* Ba2LaTaO6 in R-3, no. 148: DFT (PBEsol) volume of the unit cell (hexagonal axes, 30 atoms) 475.6 Å³
* NbVP in Pnma: r2SCAN meta-GGA volume of the unit cell 167.3 Å³, number of atoms in the cell 12
* HfTi3Si4 in Pmmm, no. 47: DFT (PBE) volume of the unit cell 123.3 Å³, number of formula units Z 1
* La3Th in P63/mmc, no. 194: r2SCAN+rVV10 volume of the unit cell 279.2 Å³, number of formula units Z 2
* Li3Ge in Fm-3m: GAM volume of the unit cell 259.7 Å³, number of formula units Z 4
* Ag4Cd2SnGeS8 in Pm, no. 6: r2SCAN meta-GGA volume of the unit cell 380.2 Å³, number of formula units Z 1, volume per atom 23.76 Å³
* TaNF2 in P-6m2, no. 187: r2SCAN+rVV10 volume of the unit cell 204.1 Å³, number of atoms in the cell 12, volume per atom 17.01 Å³
* TiRu4Al3 in I4/mmm, no. 139: HSEsol volume of the unit cell (16 atoms) 210.5 Å³
* Pb2GeMgTe4 in Cmmm: DFT (PBEsol) volume of the unit cell 481.5 Å³, number of atoms in the cell 16
* β-FeSO4: HSE06 hybrid DFT volume of the unit cell 289.4 Å³, number of formula units Z 4
* orthorhombic SrCuO2: r2SCAN+rVV10 volume of the unit cell (Z = 4) 224.8 Å³
* WIn16Ga15Sb32 in I-4m2, no. 119: r2SCAN+rVV10 volume of the unit cell (Z = 2) 4033 Å³, volume per atom 31.51 Å³
* BeInAlTe4 in I-4, no. 82: r2SCAN+rVV10 volume of the unit cell 422.9 Å³, number of atoms in the cell 14
* BiVO4 in Pmn21: DFT (PBEsol) volume of the unit cell 177.4 Å³, number of atoms in the cell 12, volume per atom 14.78 Å³
* SrYSb in I4/mmm, no. 139: r2SCAN+rVV10 volume of the unit cell 397.7 Å³, number of atoms in the cell 12, volume per atom 33.14 Å³
* Ba2GdSbO6 double perovskite: DFT (PBEsol) volume of the unit cell 605.4 Å³, number of formula units Z 4
* In2SiO3 in I-42m, no. 121: r2SCAN meta-GGA volume of the unit cell 791.5 Å³, number of atoms in the cell 48
* Sr3Au4Sn2 in C2/m, no. 12: r2SCAN meta-GGA volume of the unit cell (18 atoms) 475.4 Å³
* YScIn2N4 in Cm, no. 8: SevenNet-0 (machine-learned potential) volume of the unit cell 210.0 Å³, number of atoms in the cell 16
* HfNb2Cu in P4/mmm, no. 123: PET-OMat-S (machine-learned potential) volume of the unit cell 71.01 Å³, number of atoms in the cell 4
* BiTaTe4 in Pmn21: DFT (PBEsol) volume of the unit cell (Z = 2) 368.7 Å³
* HgCdAsBr in P2/m, no. 10: r2SCAN+rVV10 volume of the unit cell 234.6 Å³, number of formula units Z 2
* YBiV2O8 in I-4m2, no. 119: PBE+U volume of the unit cell 343.7 Å³, number of formula units Z 2
* α-Dy2S3: DFT (PBEsol) volume of the unit cell 412.8 Å³, number of formula units Z 4